Compound  Space group  Functional  Film k at 193 nm  Re(ñ) of the film at 193 nm
silicon diselenide  I-42d, no. 122  r²SCAN with the gap of HSE06, with independent particles  2.13  2.28
LaMgCu2  P6_3/mmc, no. 194  r²SCAN, with independent particles  1.86  0.97